NaI2 [C2/c, #15] by r²SCAN+rVV10 => fraction of incident sunlight absorbed by an opaque specimen 56 %, spectral width of the hyperbolic regime 3.64 eV, ⟨ε2^inter⟩ (800–2500 nm) 0.02
CuIn2AsS2 [I-4m2, #119] by DFT (r2SCAN) => fraction of incident sunlight absorbed by an opaque specimen 72 %, luminous transmittance T_lum for a 10 nm thin film 61 %, spectral width of the hyperbolic regime 0.00 eV, ⟨ε2^inter⟩ (800–2500 nm) 3.1
BaNiS2 [P4/nmm, #129] by DFT (r2SCAN) => fraction of incident sunlight absorbed by an opaque specimen 72 %, luminous transmittance T_lum for a 10 nm thin film 73 %, ⟨ε2^inter⟩ (800–2500 nm) 6.1
ZrSbSe [Immm, #71] by DFT (r2SCAN) => fraction of incident sunlight absorbed by an opaque specimen 52 %, luminous transmittance T_lum for a 10 nm thin film 29 %, spectral width of the hyperbolic regime 0.39 eV, ⟨ε2^inter⟩ (800–2500 nm) 15
MgPt3O8 [R-3m] by r²SCAN+rVV10 => fraction of incident sunlight absorbed by an opaque specimen 78 %, luminous transmittance T_lum for a 10 nm thin film 77 %, spectral width of the hyperbolic regime 0.00 eV, ⟨ε2^inter⟩ (800–2500 nm) 5.9
Ba3Bi2CdO9 [P-3m1, #164] by DFT (r2SCAN) => fraction of incident sunlight absorbed by an opaque specimen 84 %, luminous transmittance T_lum for a 10 nm thin film 80 %, spectral width of the hyperbolic regime 0.00 eV, ⟨ε2^inter⟩ (800–2500 nm) 1.6
BaYbMgAs2 [Cmc21, #36] by r²SCAN+rVV10 => fraction of incident sunlight absorbed by an opaque specimen 71 %, luminous transmittance T_lum for a 10 nm thin film 55 %, spectral width of the hyperbolic regime 0.00 eV, ⟨ε2^inter⟩ (800–2500 nm) 4.9
AgBiZnO4 [Imma] by DFT (r2SCAN) => fraction of incident sunlight absorbed by an opaque specimen 81 %, luminous transmittance T_lum for a 10 nm thin film 71 %, spectral width of the hyperbolic regime 0.00 eV, ⟨ε2^inter⟩ (800–2500 nm) 4.1
V3Sn [Pm-3n] by DFT (r2SCAN) => fraction of incident sunlight absorbed by an opaque specimen 44 %, luminous transmittance T_lum for a 10 nm thin film 17 %, ⟨ε2^inter⟩ (800–2500 nm) 39
Cs2Gd2Bi2S [I4/mmm, #139] by r²SCAN+rVV10 => fraction of incident sunlight absorbed by an opaque specimen 70 %, luminous transmittance T_lum for a 10 nm thin film 45 %, spectral width of the hyperbolic regime 0.03 eV, ⟨ε2^inter⟩ (800–2500 nm) 3.2
CaZnGe [P63/mmc, #194] by DFT (r2SCAN) => fraction of incident sunlight absorbed by an opaque specimen 48 %, luminous transmittance T_lum for a 10 nm thin film 15 %, spectral width of the hyperbolic regime 0.00 eV, ⟨ε2^inter⟩ (800–2500 nm) 9.1
La3SbPN [P21/m, #11] by r²SCAN+rVV10 => fraction of incident sunlight absorbed by an opaque specimen 66 %, luminous transmittance T_lum for a 10 nm thin film 44 %, spectral width of the hyperbolic regime 0.00 eV, ⟨ε2^inter⟩ (800–2500 nm) 3.5
skutterudite rhodium triantimonide by DFT (r2SCAN) => fraction of incident sunlight absorbed by an opaque specimen 48 %, luminous transmittance T_lum for a 10 nm thin film 13 %, ⟨ε2^inter⟩ (800–2500 nm) 4.5
BaCaHgBi2 [Cmc21, #36] by r²SCAN+rVV10 => fraction of incident sunlight absorbed by an opaque specimen 55 %, luminous transmittance T_lum for a 10 nm thin film 21 %, spectral width of the hyperbolic regime 0.00 eV, ⟨ε2^inter⟩ (800–2500 nm) 4.8
YAgSi [Pnma, #62] by DFT (r2SCAN) => fraction of incident sunlight absorbed by an opaque specimen 49 %, luminous transmittance T_lum for a 10 nm thin film 21 %, spectral width of the hyperbolic regime 0.00 eV, ⟨ε2^inter⟩ (800–2500 nm) 19
Y3GaC [Imma, #74] by DFT (r2SCAN) => fraction of incident sunlight absorbed by an opaque specimen 53 %, luminous transmittance T_lum for a 10 nm thin film 31 %, spectral width of the hyperbolic regime 0.00 eV, ⟨ε2^inter⟩ (800–2500 nm) 18